Computed values

Q: What does PET-MAD-S 1.6 (machine-learned potential) give for ThCr2Si2-type Pd<sub>2</sub>BaAs<sub>2</sub>?
A: The unit cell volume (10 atoms) is 212.6 Å³.

Task: estimate the PET-OMAD-S (machine-learned potential) result for rhombohedral ordered InP<sub>0.5</sub>Sb<sub>0.5</sub> in R3m.
Answer: cell volume V (hexagonal axes, 12 atoms) 357.1 Å³

Q: What does HSE06 give for CuAu-type InMg?
A: The unit cell volume is 46.14 Å³, the number of formula units Z is 1 and the volume per atom is 23.07 Å³.

Q: What does r2SCAN+rVV10 give for triclinic WTi<sub>2</sub>O<sub>7</sub> in P1?
A: The cell volume is 990.4 Å³ and the number of formula units Z is 8.

Q: What does revPBE+D3(BJ) give for cubic BiTl in Pm-3m?
A: The conventional cell volume is 58.97 Å³ and the number of atoms in the cell is 2.

Q: What does SevenNet-0 (machine-learned potential) give for orthorhombic HgSn<sub>3</sub>SeTe<sub>3</sub> in Amm2?
A: The volume of the unit cell (Z = 2) is 506.6 Å³.

Q: What does r2SCAN give for CuPdPtS3 in Imm2?
A: The volume of the unit cell is 219.2 Å³ and the number of formula units Z is 2.

Task: estimate the r2SCAN+D3(BJ) result for monoclinic MoTi<sub>3</sub>S<sub>4</sub>Se<sub>2</sub>Te<sub>2</sub> in Cm.
Answer: conventional cell volume (Z = 2) 522.9 Å³

Task: estimate the PET-MAD-S 1.6 (machine-learned potential) result for tetragonal Pb<sub>3</sub>Sn<sub>2</sub>Se<sub>4</sub>Te in I4mm.
Answer: volume of the conventional unit cell 603.5 Å³ and number of formula units Z 2

Task: estimate the r2SCAN result for hexagonal AuCaSi in P-6m2.
Answer: conventional cell volume 65.52 Å³ and number of formula units Z 1

Q: What does MACE-MPA-0 (machine-learned potential) give for trigonal LaSi<sub>2</sub>Ge<sub>2</sub> in P-3m1?
A: The cell volume (Z = 1) is 109.2 Å³.

Task: estimate the r2SCAN result for triclinic Cs<sub>3</sub>Fe<sub>4</sub>P<sub>4</sub>O<sub>16</sub> in P1.
Answer: unit cell volume (Z = 1) 465.8 Å³

Q: What does PET-OMat-S (machine-learned potential) give for rhombohedral CdUNAs in R-3m?
A: The volume of the conventional unit cell (hexagonal axes) is 469.9 Å³ and the number of formula units Z is 6.

Q: What does r2SCAN give for hexagonal YN in P6<sub>3</sub>/mmc?
A: The unit cell volume is 68.58 Å³ and the number of formula units Z is 2.

Task: estimate the PET-OMat-S (machine-learned potential) result for orthorhombic WMoIrCu5 in Amm2.
Answer: unit cell volume (Z = 2) 213.3 Å³

Task: estimate the EAM (force field) result for rhombohedral Cu<sub>2</sub>Pt<sub>3</sub> in R-3m.
Answer: unit-cell volume (hexagonal axes) 205.8 Å³, number of atoms in the cell 15 and volume per atom 13.72 Å³

Task: estimate the r2SCAN result for tetragonal Al<sub>7</sub>Co<sub>6</sub>Mn<sub>7</sub> in P4/mmm.
Answer: unit cell volume (20 atoms) 246.8 Å³

Task: estimate the MACE-MPA-0 (machine-learned potential) result for orthorhombic IrV<sub>2</sub>WO<sub>8</sub> in Imm2 (remark: doubtful: it relaxed to a cell whose proportions differ from the given one's by over 8%).
Answer: cell volume V (Z = 2) 267.6 Å³

Task: estimate the r2SCAN result for orthorhombic Ca<sub>3</sub>GeF<sub>2</sub> in Cmcm.
Answer: unit-cell volume (24 atoms) 515.2 Å³ and volume per atom 21.47 Å³

Q: What does r2SCAN give for Sr3Si2As4 in C2/c?
A: The volume of the conventional unit cell is 977.8 Å³ and the number of formula units Z is 4.

Q: What does PET-OMAD-S (machine-learned potential) give for tetragonal Sn<sub>2</sub>HgLu in P4/nmm?
A: The unit-cell volume is 187.2 Å³ and the number of formula units Z is 2.

Task: estimate the r2SCAN result for orthorhombic Nb<sub>12</sub>VTaZr<sub>2</sub> in Imm2.
Answer: unit cell volume 584.9 Å³ and number of atoms in the cell 32

Q: What does r2SCAN+rVV10 give for Sn2SeS in Pmn21?
A: The cell volume (8 atoms) is 207.2 Å³.

Task: estimate the GFN1-xTB (tight binding) result for trigonal Bi<sub>2</sub>Se in P-3m1 (remark: doubtful: it relaxed to a cell whose proportions differ from the given one's by over 8%).
Answer: unit-cell volume (Z = 4) 341.6 Å³ and volume per atom 28.47 Å³